Calculated properties

| Compound | Symmetry | Method | Result |
|---|---|---|---|
| Ba2 Ge3 Pd4 Sn1 | No. 115 | DFT-r2SCAN | unscreened free-carrier plasma energy ħω_p 4.25 eV; minimum principal-axis bare plasma energy ħω_p,min 2.58 eV; position of the lowest plasmon resonance 12.04 eV; plasmonic FOM (−Re ε/Im ε) at 633 nm 0.89; solar absorptance at zero transmittance 36 %; daylight transmittance of a 10 nm film 43 % |
| Ga3 Mg2 Tc1 | No. 166 | DFT-r2SCAN | unscreened free-carrier plasma energy ħω_p 4.11 eV; minimum principal-axis bare plasma energy ħω_p,min 3.82 eV; position of the lowest plasmon resonance 15.28 eV; solar absorptance at zero transmittance 50 %; daylight transmittance of a 10 nm film 27 %; width of the hyperbolic frequency range 0.00 eV |